Calculated properties

diffusion Monte Carlo gives half-Heusler titanium nickel tin (geometry optimized with r2SCAN) a cohesive energy of 4.18 eV per atom.
r2SCAN gives beryllium [No. 194] a cohesive energy of 3.80 eV per atom. In the lab, it shows a cohesive energy of 3.32 eV per atom (hcp, 0 K).
r2SCAN+rVV10 predicts that L12 ScPt$_3$ [No. 221] has a cohesive energy of 6.76 eV per atom.
r2SCAN predicts that Cs5 P5 Se12 [No. 81] has a cohesive energy of 3.05 eV per atom.
r2SCAN+rVV10 predicts that Gd4GaSbS9 [Aea2] has a cohesive energy of 5.18 eV per atom.